With PBEsol+DMFT, we obtain for the (10-10) surface plane of trigonal Cr2Al in P-3m1 (3.5 Å film) an electronic heat capacity coefficient of 8.784 mJ/(mol K²).
Calculations on tetragonal LaCoNiP2 in I-4m2 with PBEsol+DMFT yield an electronic heat capacity coefficient of 21.885 mJ/(mol K²).
Calculations on tetragonal Ir5Rh in P4/mmm with PBEsol+DMFT yield an electronic heat capacity coefficient of 13.602 mJ/(mol K²).
Calculations on trigonal MoSnSSe3 in P3m1 with PBEsol+DMFT yield an electronic heat capacity coefficient of 4.458 mJ/(mol K²).